Crystal & Space group & Functional & Remark & Result \\
\hline
C$_7$H$_8$S & #4 & rVV10 & - & volume of the unit cell (32 atoms) 324.7 Å³ \\
Co1 Ni1 Pd2 & #8 & PBEsol & - & unit cell volume (8 atoms) 101.5 Å³; volume per atom 12.69 Å³ \\
Ag1 C2 Na1 & #123 & HSEsol & - & unit cell volume 73.24 Å³; number of formula units Z 1 \\
As2 Co3 Cr3 Ga1 & #189 & PBE & - & volume of the unit cell 117.6 Å³; number of formula units Z 1 \\
Ag1 In3 La2 & #156 & MS1 & - & volume of the conventional unit cell (Z = 1) 164.5 Å³ \\
Bi4 Cu2 Sr3 Zn2 & #164 & r2SCAN+rVV10 & - & volume of the conventional unit cell (Z = 1) 305.9 Å³ \\
Ca1 Li1 P1 & #194 & HSE06 & - & volume of the unit cell (Z = 2) 115.2 Å³ \\
Co1 Cu1 Ti1 W1 & #6 & EAM (force field) & doubtful: it relaxed to a cell whose proportions differ from the given one's by over 8% & unit-cell volume (8 atoms) 114.9 Å³ \\